First-principles data

Formula  Symmetry  Method  Result
Mn5Si3C  P63/mcm  r²SCAN  volume of the unit cell (18 atoms) 203.9 Å³
LiLa2AgO2Se2  #115  PBEsol  cell volume V 150.4 Å³; number of formula units Z 1; volume per atom 18.80 Å³
Pb2RuTaO6  #123  PET-OMat-S (machine-learned potential)  cell volume V (Z = 1) 132.2 Å³
HfZr3O8  #3  MACE-MPA-0 (machine-learned potential)  unit cell volume (12 atoms) 154.3 Å³
cadmium sulphide  #186  Stillinger-Weber (force field)  unit cell volume 397.3 Å³; number of atoms in the cell 16
AgBiSCl2  Cmcm  r2SCAN+rVV10  unit cell volume 473.8 Å³; number of atoms in the cell 20
GdKO2  #166  r²SCAN  conventional cell volume (hexagonal axes, Z = 3) 234.7 Å³
MnPd6Zn5  #65  r²SCAN  conventional cell volume 338.2 Å³; number of atoms in the cell 24
K2CeF6  #189  r2SCAN+rVV10  unit cell volume 133.6 Å³; number of formula units Z 1; volume per atom 14.84 Å³
CoPd5Cu6Sn4  Fmmm  PET-OMat-S (machine-learned potential)  cell volume (64 atoms) 971.1 Å³
wurtzite aluminum antimonide  -  PBEsol  volume of the unit cell 117.3 Å³; number of formula units Z 2
BiTeI  P3m1  r2SCAN+rVV10  unit cell volume 115.8 Å³; number of formula units Z 1; volume per atom 38.59 Å³
Zr2N2S  #194  PBE  unit cell volume 146.7 Å³; number of atoms in the cell 10
Cs2NiTe2  #71  r2SCAN+rVV10  unit cell volume (10 atoms) 361.5 Å³
TaVSn  #74  r²SCAN  volume of the conventional unit cell 209.1 Å³; number of formula units Z 4
Hg4Cd30Te  #1  r2SCAN+rVV10  cell volume V (35 atoms) 787.5 Å³; volume per atom 22.50 Å³
Ti3Ni4As4  #6  r2SCAN+rVV10  cell volume 157.6 Å³; number of formula units Z 1
La7Mo7O30  R-3  r2SCAN+U  volume of the unit cell (hexagonal axes, Z = 3) 1737 Å³
LaPdIn2Si  #44  r²SCAN  cell volume 222.0 Å³; number of atoms in the cell 10
TlCuO2  #194  PET-OMat-S (machine-learned potential)  unit cell volume 128.2 Å³; number of atoms in the cell 8; volume per atom 16.02 Å³
Sb2TeO6  Ccce  SevenNet-l3i5 (machine-learned potential)  cell volume (Z = 4) 503.0 Å³
NaBrF2  #194  BLYP  volume of the unit cell 159.0 Å³; number of atoms in the cell 8; volume per atom 19.88 Å³
H2Cd2O3  #164  SevenNet-l3i5+D3(BJ) (machine-learned potential)  volume of the conventional unit cell (Z = 1) 78.95 Å³
layered hexagonal scandium nitride  -  MACE-MPA-0 (machine-learned potential)  conventional cell volume 53.54 Å³; number of formula units Z 2
Cd6S2Se3Te  P31m  MACE-MPA-0 (machine-learned potential)  unit cell volume (Z = 1) 357.3 Å³; volume per atom 29.77 Å³
LuScCS  #160  HSE06  volume of the conventional unit cell (hexagonal axes) 196.3 Å³; number of atoms in the cell 12
Sc5HfAg4  #123  PBEsol  cell volume (10 atoms) 198.9 Å³
Y2ScInN4  #69  HSE06  unit cell volume 846.9 Å³; number of formula units Z 8
KBa2TcO6  #14  r²SCAN  unit cell volume 323.6 Å³; number of atoms in the cell 20
NaLi2AuI4  #121  SevenNet-0 (machine-learned potential)  volume of the conventional unit cell 570.7 Å³; number of atoms in the cell 16
CsLiBeCl4  #40  PBE  cell volume 849.2 Å³; number of formula units Z 4; volume per atom 30.33 Å³
ZnMoN2  #186  SCAN  unit cell volume 83.86 Å³; number of atoms in the cell 8; volume per atom 10.48 Å³